Simulation summary

crystal	symmetry	method	remark	result
Pd<sub>5</sub>PtSn<sub>2</sub>	Pbam, #55	DFT-r2SCAN	-	cell volume V 257.0 Å³; number of atoms in the cell 16
Pb2ZnN2	I4/mmm	MACE-MPA-0 (machine-learned potential)	-	cell volume V (10 atoms) 189.3 Å³
Cu3NbSe3S	R3m	r2SCAN+rVV10	-	cell volume V (hexagonal axes) 518.2 Å³; number of formula units Z 3; volume per atom 21.59 Å³
Ti4IrGa	C2/m	DFT-r2SCAN	-	cell volume V 189.0 Å³; number of atoms in the cell 12; volume per atom 15.75 Å³
KFeO<sub>2</sub>	Pbca, #61	r2SCAN+D4	-	cell volume V (64 atoms) 979.2 Å³
HfTiAsP	P6<sub>3</sub>mc, #186	OFR2	-	cell volume V 137.9 Å³; number of formula units Z 2
CdInPS	R3m, #160	AM05	-	cell volume V (hexagonal axes) 308.0 Å³; number of formula units Z 3
MgPbZn<sub>2</sub>Se<sub>2</sub>S<sub>2</sub>	Cm, #8	HISS+SOC	-	cell volume V (16 atoms) 368.8 Å³
In<sub>6</sub>C<sub>3</sub>TeS<sub>2</sub>	Cm, #8	MACE-MPA-0 (machine-learned potential)	-	cell volume V 552.7 Å³; number of atoms in the cell 24
YGaO<sub>3</sub>	P3m1, #156	DFT-PBE	-	cell volume V 66.36 Å³; number of atoms in the cell 5; volume per atom 13.27 Å³
LiAcOTe	P4/nmm, #129	DFT-r2SCAN	-	cell volume V 186.1 Å³; number of formula units Z 2; volume per atom 23.26 Å³
CuAlSiSe<sub>4</sub>	I-4, #82	DFT (LDA)	-	cell volume V (14 atoms) 307.3 Å³
Ca<sub>4</sub>Sc<sub>7</sub>HfZr<sub>4</sub>AsS<sub>23</sub>	P1, #1	DFT-r2SCAN	-	cell volume V 948.4 Å³; number of atoms in the cell 40
La<sub>2</sub>AgCu	Amm2, #38	r2SCAN+D3(BJ)-ATM+SOC	-	cell volume V (8 atoms) 211.6 Å³
CuZrO<sub>3</sub>	R3, #146	DFT-PBEsol	not the ground state	cell volume V (hexagonal axes) 340.3 Å³; number of atoms in the cell 30
Sc<sub>2</sub>Ti<sub>2</sub>N<sub>3</sub>	C2/m, #12	DFT-r2SCAN	-	cell volume V 167.9 Å³; number of atoms in the cell 14; volume per atom 11.99 Å³
TiTaNbAl<sub>5</sub>	P4/mmm, #123	AM05	-	cell volume V 127.7 Å³; number of formula units Z 1; volume per atom 15.96 Å³
Ag<sub>3</sub>ZnO<sub>2</sub>	P-3m1, #164	DFT-r2SCAN	-	cell volume V (Z = 1) 78.72 Å³; volume per atom 13.12 Å³
Cu<sub>2</sub>GeSe<sub>2</sub>Te	Imm2, #44	DFT-r2SCAN	-	cell volume V (12 atoms) 278.3 Å³
NiPtSi<sub>2</sub>	P2<sub>1</sub>/m, #11	DFT-r2SCAN	-	cell volume V (8 atoms) 108.2 Å³
Mg<sub>4</sub>Pt<sub>5</sub>Al	P4/mmm, #123	PET-OMAD-S (machine-learned potential)	-	cell volume V (10 atoms) 151.4 Å³
CoCu2	P-3m1	DFT-PBEsol	-	cell volume V (3 atoms) 32.98 Å³
defect stannite HgIn<sub>2</sub>Te<sub>4</sub>	-	MS2	-	cell volume V 489.4 Å³; number of formula units Z 2
TaMnPtAl	F-43m, #216	DFT (LDA)	-	cell volume V (Z = 4) 223.8 Å³